{"formula": "Hf10MnSb5 (hafnium manganese antimonide)", "sg": "I422", "xc": "DFT (PBE)", "volume of the unit cell [Å³]": 675.5, "number of atoms in the cell": 32}
{"formula": "La4AsTe3", "sg": "Cmmm", "xc": "DFT (PBEsol)", "volume of the unit cell [Å³]": 505.8, "number of formula units Z": 2, "volume per atom [Å³]": 31.61}
{"formula": "Sr-Ni compound Sr2Ni3", "sg": "P-3m1", "xc": "AM05", "volume of the unit cell (Z = 1) [Å³]": 121.8}
{"formula": "TlScF6 (thallium scandium fluoride)", "sg": "R-3", "xc": "DFT (PBEsol)", "remark": "doubtful: two programs disagree under PBEsol", "volume of the unit cell (hexagonal axes, Z = 3) [Å³]": 391.4}
{"formula": "TiV2O7 (titanium vanadium oxide)", "sg": "C2", "xc": "r2SCAN+U", "volume of the unit cell (Z = 2) [Å³]": 285.0, "volume per atom [Å³]": 14.25}
{"formula": "AlAsS2", "sg": "P2/c", "xc": "DFT (PBEsol)", "volume of the unit cell [Å³]": 152.7, "number of formula units Z": 2}
{"formula": "AuNb2S6", "sg": "C2/m", "xc": "r2SCAN+rVV10", "volume of the unit cell (18 atoms) [Å³]": 356.9}
{"formula": "Y2ZnIn", "sg": "P4/mmm", "xc": "DFT (PBEsol)", "volume of the unit cell [Å³]": 94.52, "number of atoms in the cell": 4}
{"formula": "Nb2MoGe2", "sg": "P4/mbm", "xc": "rMS-RPBEl", "volume of the unit cell (10 atoms) [Å³]": 161.3}
{"formula": "Pb8Zr5Ti3O24 (lead zirconium titanium oxide)", "sg": "Pm", "xc": "r2SCAN meta-GGA", "volume of the unit cell [Å³]": 558.4, "number of formula units Z": 1}
{"formula": "RbPbCl3 (rubidium lead chloride)", "sg": "Cmcm", "xc": "r2SCAN+rVV10", "volume of the unit cell (Z = 4) [Å³]": 620.4}
{"formula": "RuIr2Zn9", "sg": "P63/mmc", "xc": "r2SCAN meta-GGA", "volume of the unit cell [Å³]": 324.7, "number of formula units Z": 2, "volume per atom [Å³]": 13.53}